Computed values

crystal, symmetry, functional, quasiparticle weight at valence top, quasiparticle weight at conduction bottom
Cu2HgGeTe2Se2, C2, GW (G0W0@HSE06), 0.72, 0.75
strontium titanium nitride SrTiN2, P4/nmm, GW (G0W0@r2SCAN), 0.75, 0.75
Ag2HgGeSe3S, Cm, GW (G0W0@HSE06), 0.77, 0.79